DFT results

- pyrochlore La₂Ti₂O₇ (331) [Fd3̄m, #227]: DFT (r2SCAN) specific surface energy 1.00 J m-2
- Mn3Pt [P63/mmc], (30-31) surface: DFT (r2SCAN) specific surface energy 1.68 J m-2
- YNiAl₂ intermetallic [Cmcm, #63], (001) facet, outermost layer Al, subsurface YNi: DFT (r2SCAN) specific surface energy 1.84 J m-2
- zirconium sulfide (Zr₂S₃) [C2/m, #12], (010) facet, 16.1 Å film: SevenNet-l3i5 (machine-learned potential) specific surface energy 0.49 J m-2